First-principles data

compound & space group & theory & result \\
\hline
MnCo3 & R-3m & MEAM (force field) & cell volume V (hexagonal axes) 134.2 Å³; number of formula units Z 3 \\
CuSi4P3 & Pmm2 & r2SCAN & unit cell volume 147.7 Å³; number of atoms in the cell 8 \\
Z-phase TaCrN & - & MACE-MPA-0 (machine-learned potential) & unit cell volume 66.95 Å³; number of atoms in the cell 6; volume per atom 11.16 Å³ \\
InGa2BSb4 & R3m & LDA & cell volume (hexagonal axes) 647.0 Å³; number of formula units Z 3 \\
Ta3WC4 & Pmmm & PBEsol & cell volume (8 atoms) 85.99 Å³ \\
Ta2Ni3Rh & R-3m & LDA & unit cell volume (hexagonal axes, Z = 3) 231.7 Å³; volume per atom 12.87 Å³ \\
scheelite-type europium(II) molybdate & - & r2SCAN & cell volume (24 atoms) 332.9 Å³ \\
dysprosium monoselenide (DySe) & Fm-3m & r2SCAN & volume of the unit cell 188.3 Å³; number of formula units Z 4; volume per atom 23.54 Å³ \\